{"formula": "TaNbSe2Cl2", "sg": "P3m1", "xc": "optB86b-vdW", "cell volume V [Å³]": 124.5, "number of formula units Z": 1}
{"formula": "Ti3VMoN5", "sg": "R3m", "xc": "r2SCAN meta-GGA", "cell volume V (hexagonal axes) [Å³]": 283.5, "number of formula units Z": 3, "volume per atom [Å³]": 9.449}
{"formula": "Y3RuBi", "sg": "P21/m", "xc": "r2SCAN+rVV10", "cell volume V (Z = 2) [Å³]": 271.0}
{"formula": "TiTaSi4", "sg": "Amm2", "xc": "MACE-MPA-0 (machine-learned potential)", "cell volume V (Z = 2) [Å³]": 173.6, "volume per atom [Å³]": 14.46}
{"formula": "BeTe", "sg": "Fm-3m", "xc": "r2SCAN meta-GGA", "cell volume V [Å³]": 154.8, "number of atoms in the cell": 8}
{"formula": "CsPbI3", "sg": "Pm-3m", "xc": "MS2", "cell volume V (Z = 1) [Å³]": 248.8}
{"formula": "Mo4Si", "sg": "P-4m2", "xc": "r2SCAN meta-GGA", "cell volume V (80 atoms) [Å³]": 1187}
{"formula": "Mg2IrAl3", "sg": "R-3m", "xc": "DFT (PBEsol)", "cell volume V (hexagonal axes, Z = 3) [Å³]": 298.5, "volume per atom [Å³]": 16.58}
{"formula": "Ti4Mn2Rh4Au2Al3Ga", "sg": "Fmm2", "xc": "DFT (PBEsol)", "cell volume V [Å³]": 893.4, "number of formula units Z": 4}
{"formula": "BaAg2SnS4", "sg": "I-42m", "xc": "HSE06 hybrid DFT", "cell volume V [Å³]": 405.1, "number of atoms in the cell": 16}
{"formula": "SmAlGe", "sg": "I4_1md", "xc": "DFT-LDA", "cell volume V [Å³]": 255.6, "number of formula units Z": 4}
{"formula": "Li2Cu2TeO6", "sg": "C2/m", "xc": "r2SCAN meta-GGA", "cell volume V (22 atoms) [Å³]": 235.8}
{"formula": "K2PtNp3O12", "sg": "R-3m", "xc": "r2SCAN+U", "cell volume V (hexagonal axes, Z = 3) [Å³]": 935.3}
{"formula": "LaY2NO2", "sg": "P-3m1", "xc": "MACE-MPA-0 (machine-learned potential)", "cell volume V (6 atoms) [Å³]": 90.87}
{"formula": "YPt2Ni", "sg": "P4/mmm", "xc": "BEEF-vdW", "cell volume V (Z = 1) [Å³]": 67.58}
{"formula": "AgAl5", "sg": "P2/m", "xc": "PBE+D3", "cell volume V [Å³]": 97.00, "number of formula units Z": 1}
{"formula": "Cs2AgGaCl6", "sg": "P4/mmm", "xc": "DFT (PBEsol)", "cell volume V [Å³]": 265.1, "number of formula units Z": 1}
{"formula": "SnHfO4", "sg": "Pmmm", "xc": "DFT (PBEsol)", "cell volume V [Å³]": 148.2, "number of formula units Z": 2, "volume per atom [Å³]": 12.35}
{"formula": "Cs3LaF6", "sg": "Ia-3", "xc": "r2SCAN+rVV10", "cell volume V (80 atoms) [Å³]": 2144}
{"formula": "Cs3Ba", "sg": "Fm-3m", "xc": "DFT (PBE)", "cell volume V [Å³]": 1202, "number of atoms in the cell": 16}
{"formula": "Ba2LaBiO6", "sg": "C2/m", "xc": "r2SCAN meta-GGA", "cell volume V (Z = 2) [Å³]": 341.0}
{"formula": "C5H4N2O2", "sg": "P21/m", "xc": "PET-OMAD-S+D3(BJ) (machine-learned potential)", "cell volume V [Å³]": 244.0, "number of atoms in the cell": 26}
{"formula": "SbAs", "sg": "P2_13", "xc": "r2SCAN+rVV10", "cell volume V (Z = 4) [Å³]": 225.1}
{"formula": "CdNi2Ga", "sg": "P4/mmm", "xc": "r2SCAN meta-GGA", "cell volume V [Å³]": 53.26, "number of atoms in the cell": 4}
{"formula": "bct In", "xc": "PET-OMat-S (machine-learned potential)", "cell volume V (2 atoms) [Å³]": 55.02}
{"formula": "RhAsSe", "sg": "P2_13", "xc": "HSE06 hybrid DFT", "cell volume V [Å³]": 208.6, "number of formula units Z": 4, "volume per atom [Å³]": 17.39}
{"formula": "A15 V3Sn", "xc": "r2SCAN0", "cell volume V (8 atoms) [Å³]": 133.9}
{"formula": "Sn2V2SSe7", "sg": "P3m1", "xc": "rev-vdW-DF2", "cell volume V (12 atoms) [Å³]": 262.2}
{"formula": "ilmenite-type CdGeO3", "xc": "DFT (PBEsol)", "cell volume V (hexagonal axes) [Å³]": 342.3, "number of formula units Z": 6}
{"formula": "Ba2CuO2Cl", "sg": "R-3m", "xc": "r2SCAN meta-GGA", "cell volume V (hexagonal axes) [Å³]": 450.7, "number of formula units Z": 3}
{"formula": "LiScAs", "sg": "Pnma", "xc": "r2SCAN meta-GGA", "cell volume V [Å³]": 206.9, "number of atoms in the cell": 12}
{"formula": "Ta3Zr2CN4", "sg": "P3m1", "xc": "BEEF-vdW", "cell volume V (10 atoms) [Å³]": 116.8, "volume per atom [Å³]": 11.68}